MnRhAu2 (P4/mmm) by DFT (r2SCAN) → magnitude of the Mn spin magnetic moment with spin-orbit coupling 4.24 μ_B, magnitude of the Rh spin magnetic moment with spin-orbit coupling 0.21 μ_B
AcLaS4(0 1 0) slab (Cm), 12.9 Å thin film by DFT-PBEsol → surface electron affinity (EA) 2.87 eV
MgAs2O6 (P-31m), neutral arsenic vacancy defect, supercell size: 27 atoms, reference: pure elements by WC (remark: doubtful: it includes the strain energy of another functional's geometry) → E_f 10.64 eV
α-Al(111) on top of hexagonal La(0001) by r2SCAN+rVV10 → work of separation (WoS) 2.03 J m-2, minimum distance across the interface d_min 2.93 angstrom, contact potential difference 0.753 eV
Sr3Cu4Zn4 (Immm) by r2SCAN+rVV10 → mean specific surface energy of the Wulff polyhedron 0.90 J m-2, area fraction of the dominant facet family in the Wulff shape 31 %, ECS flatness 1.022, elongation of the equilibrium crystal habit 1.08, degree of sphericity of the equilibrium crystal habit 0.96, formation energy ΔEf for a 5 nm crystallite 0.053 eV atom⁻¹
Ca2OsO6 (P-3), on the lattice of Sr2OsO6 by r2SCAN+D3(BJ) (remark: without LO-TO splitting) → ω_max(Γ) 801 1/cm
ZrTiAs2Te2 (Imm2) by DFT (r2SCAN) → elastic stiffness C11 153 GPa, elastic stiffness C12 27.3 GPa, elastic stiffness C13 62.4 GPa, elastic stiffness C22 161 GPa, elastic stiffness C23 41.0 GPa, elastic stiffness C33 167 GPa
CaNb2O6 (C2/m) by r2SCAN+U → electronic dielectric constant 3.96, min ω_opt(Γ) 144 1/cm, maximum zone-center phonon frequency with LO-TO splitting 898 1/cm, static birefringence Δn(0) 1.43, ω_min of the polar optical modes 160 1/cm
Y6CTe3Se2 (C2/m) by r2SCAN+rVV10 → elastic stiffness C46 19.2 GPa
Ba3HfSnO7 (I4mm) by DFT-PBEsol (remark: doubtful) → mh* (harmonic average over directions) 1.509 m₀
TiPtBi (R-3m) by r2SCAN+rVV10 → unscreened free-carrier plasma energy ħω_p 2.39 eV, lowest principal unscreened plasma frequency 1.59 eV, lowest plasmon energy ħω_pl 14.02 eV, solar absorptance at zero transmittance 50 %, T_lum (film thickness 10 nm) 18 %, hyperbolic bandwidth 0.09 eV
Sc3PtSi3(0 0 1) slab (Pnma), terminated by Si over Sc by DFT (r2SCAN) → surface energy σ 1.61 J m-2